K2PuPd3H12 [R-3m] / r2SCAN / Pu magnetic moment 4.40 Bohr magnetons / Pd magnetic moment 0.03 Bohr magnetons
CsMn2PuCl8 [R-3] / r²SCAN+U / Mn magnetic moment 4.27 Bohr magnetons / Pu magnetic moment 4.75 Bohr magnetons
monoclinic Tl2Cr2TaSe6 [C2/m, monoclinic] / r²SCAN+rVV10 / Cr magnetic moment 3.04 Bohr magnetons / Ta magnetic moment 0.49 Bohr magnetons
cubic Ba12Pd6In [Im-3, cubic] / r2SCAN / Ba magnetic moment 0.04 Bohr magnetons / In magnetic moment 0.22 Bohr magnetons
monoclinic KNiGa2(PO4)3·2H2O [C2/c, monoclinic] / r²SCAN+U / Ni magnetic moment 1.73 Bohr magnetons
orthorhombic CsHgPuSe3 [Cmcm, orthorhombic] / r²SCAN+rVV10 / Pu magnetic moment 4.86 Bohr magnetons
Rb3K2IrO6 [C2/m] / r2SCAN / Ir magnetic moment 0.78 Bohr magnetons
orthorhombic GdBiCr2O8 [Imm2, orthorhombic] / r²SCAN+U / Gd magnetic moment 6.87 Bohr magnetons